Calculated properties

orthorhombic lithium metagallate (space group Cmmm) by PBEsol+D3(BJ) → unit cell volume (16 atoms) 182.1 Å³, volume per atom 11.38 Å³
orthorhombic barium ruthenium oxide BaRu2O5 (space group Cmmm) by r²SCAN → unit cell volume 197.8 Å³, number of formula units Z 2